Calculated properties

r2SCAN predicts that the VCrCo2Si2(120) surface in Pmn2_1 has an electron work function of 4.82 eV.